First-principles data

Within r2SCAN, AgCrSe2 (P-3m1) is found to have a VBM offset between the two spin channels of 0.09 eV and an opposite-spin conduction band edge above the CBM of 1.03 eV.
GdNiB5O10 (P21/c) was studied in r2SCAN+U, where its VBM offset between the two spin channels equals 0.17 eV and its opposite-spin conduction band edge above the CBM equals 0.71 eV.
Within r2SCAN+rVV10, C2H10F10N2Np2 (No. 15) is found to have a VBM offset between the two spin channels of 2.63 eV and an opposite-spin conduction band edge above the CBM of 0.95 eV.
Within r2SCAN, Mo4EuRb5O16 (No. 10) is found to have a VBM offset between the two spin channels of 0.11 eV and an opposite-spin conduction band edge above the CBM of 3.61 eV.
Within r2SCAN+U+rVV10, C22H34CoN2O20Zn (No. 2) is found to have a VBM offset between the two spin channels of 0.13 eV and an opposite-spin conduction band edge above the CBM of 0.00 eV.
CaNi2O4 (P2/c) was studied in r2SCAN+U, where its VBM offset between the two spin channels equals 0.09 eV and its opposite-spin conduction band edge above the CBM equals 0.26 eV.
Within r2SCAN+rVV10, YbOBr (P4/nmm) is found to have a VBM offset between the two spin channels of 0.23 eV and an opposite-spin conduction band edge above the CBM of 4.36 eV.
PuPbBa2O6 (No. 225) was studied in r2SCAN+U, where its VBM offset between the two spin channels equals 1.23 eV and its opposite-spin conduction band edge above the CBM equals 0.67 eV.
Within r2SCAN+rVV10, C16H28N2NiO8 (No. 2) is found to have a VBM offset between the two spin channels of 0.84 eV and an opposite-spin conduction band edge above the CBM of 2.52 eV.
Within r2SCAN+U, LiMn3P3O12 (No. 15) is found to have a VBM offset between the two spin channels of 1.27 eV and an opposite-spin conduction band edge above the CBM of 2.35 eV.
Am2AtBr3 (P63mc) was studied in r2SCAN+rVV10, where its VBM offset between the two spin channels equals 2.50 eV and its opposite-spin conduction band edge above the CBM equals 0.61 eV.
La2NiMnO6 (Fm-3m) was studied in r2SCAN+U, where its VBM offset between the two spin channels equals 0.75 eV and its opposite-spin conduction band edge above the CBM equals 1.18 eV.
K4O12Br (No. 204) was studied in r2SCAN, where its VBM offset between the two spin channels equals 0.01 eV and its opposite-spin conduction band edge above the CBM equals 0.09 eV.
Within r2SCAN+U, Cu2Fe3SnP6O24 (No. 1) is found to have a VBM offset between the two spin channels of 0.01 eV and an opposite-spin conduction band edge above the CBM of 1.99 eV.
Within r2SCAN+U, MnSbO4 (Pbcn) is found to have a VBM offset between the two spin channels of 1.26 eV and an opposite-spin conduction band edge above the CBM of 1.21 eV.
PuBa2K3O6 (No. 12) was studied in r2SCAN+U, where its VBM offset between the two spin channels equals 0.72 eV and its opposite-spin conduction band edge above the CBM equals 0.40 eV.
Eu2SiO4 (Pnma) was studied in r2SCAN, where its VBM offset between the two spin channels equals 4.76 eV and its opposite-spin conduction band edge above the CBM equals 0.62 eV.
Pb2CuB2O6 (No. 14) was studied in r2SCAN+U, where its VBM offset between the two spin channels equals 0.05 eV and its opposite-spin conduction band edge above the CBM equals 1.43 eV.
NiCaSrF6 (No. 163) was studied in r2SCAN+U, where its VBM offset between the two spin channels equals 0.16 eV and its opposite-spin conduction band edge above the CBM equals 0.43 eV.
Within r2SCAN+U, RbLiPuBr5 (C2/c) is found to have a VBM offset between the two spin channels of 1.00 eV and an opposite-spin conduction band edge above the CBM of 1.71 eV.
Within r2SCAN+rVV10, C16H12Cl4CuN2O5 (No. 2) is found to have a VBM offset between the two spin channels of 0.06 eV and an opposite-spin conduction band edge above the CBM of 0.71 eV.
Within r2SCAN, Na3Np2VN6 (C2/m) is found to have a VBM offset between the two spin channels of 1.03 eV and an opposite-spin conduction band edge above the CBM of 0.59 eV.
Within r2SCAN+U, Ni5Sr6O15 (No. 155) is found to have a VBM offset between the two spin channels of 0.10 eV and an opposite-spin conduction band edge above the CBM of 0.01 eV.
VMnAsO6 (No. 163) was studied in r2SCAN+U, where its VBM offset between the two spin channels equals 1.46 eV and its opposite-spin conduction band edge above the CBM equals 0.20 eV.